DFT results

Crystal & Space group & Functional & Result \\
\hline
triclinic C$_{12}$H$_{11}$IO$_4$ & P$\bar{1}$ & r2SCAN+rVV10 & elastic constant (C45) -1.4 GPa; elastic constant (C46) 0.2 GPa; elastic constant (C56) -0.4 GPa \\
monoclinic Sc$_3$Ir$_7$P$_4$ & C2/m & r²SCAN & elastic constant (C44) 77.1 GPa; elastic constant (C55) 105 GPa; elastic constant (C66) 124 GPa; elastic constant (C15) -7.2 GPa; elastic constant (C25) 7.7 GPa; elastic constant (C35) 30.2 GPa \\
monoclinic BaSrLaBiO$_6$ & Pc & r²SCAN & elastic constant (C46) 6.6 GPa \\
H$_5$MnRb$_3$ & I4/mcm & r²SCAN & elastic constant (C11) 24.2 GPa; elastic constant (C12) 7.3 GPa; elastic constant (C13) 10.0 GPa; elastic constant (C33) 29.6 GPa; elastic constant (C44) 12.0 GPa; elastic constant (C66) 10.1 GPa \\
tetragonal Ta$_2$FePtSn$_2$ & I$\bar{4}$2d & r²SCAN & elastic constant (C11) 293 GPa; elastic constant (C12) 131 GPa; elastic constant (C13) 123 GPa; elastic constant (C33) 296 GPa; elastic constant (C44) 81.9 GPa; elastic constant (C66) 75.0 GPa \\
La6IrP2Se3 & C2/m & r2SCAN+rVV10 & elastic constant (C11) 156 GPa; elastic constant (C12) 34.5 GPa; elastic constant (C13) 41.9 GPa; elastic constant (C22) 121 GPa; elastic constant (C23) 62.1 GPa; elastic constant (C33) 116 GPa \\
monoclinic CuWO$_4$ & P2$_1$/c & r²SCAN & elastic constant (C46) -58.5 GPa \\
orthorhombic Y$_2$ZnTe & Cmcm & r2SCAN+rVV10 & elastic constant (C44) 35.5 GPa; elastic constant (C55) 73.8 GPa; elastic constant (C66) 33.9 GPa \\
orthorhombic TlEuPS$_4$ & Pnma & r2SCAN+rVV10 & elastic constant (C11) 32.3 GPa; elastic constant (C12) 15.3 GPa; elastic constant (C13) 31.5 GPa; elastic constant (C22) 68.9 GPa; elastic constant (C23) 16.3 GPa; elastic constant (C33) 48.1 GPa \\
Hf3Ti2In4 & C2/m & r²SCAN & elastic constant (C11) 175 GPa; elastic constant (C12) 90.7 GPa; elastic constant (C13) 53.1 GPa; elastic constant (C22) 128 GPa; elastic constant (C23) 88.1 GPa; elastic constant (C33) 158 GPa \\
HfZr4Co5 & P4/mmm & r²SCAN & elastic constant (C11) 236 GPa; elastic constant (C12) 86.6 GPa; elastic constant (C13) 86.5 GPa; elastic constant (C33) 237 GPa; elastic constant (C44) 67.8 GPa; elastic constant (C66) 68.3 GPa \\
monoclinic C$_{13}$H$_{14}$O$_3$S$_2$ & P2$_1$ & r2SCAN+rVV10 & elastic constant (C11) 15.7 GPa; elastic constant (C12) 6.3 GPa; elastic constant (C13) 8.6 GPa; elastic constant (C22) 15.2 GPa; elastic constant (C23) 7.7 GPa; elastic constant (C33) 18.9 GPa \\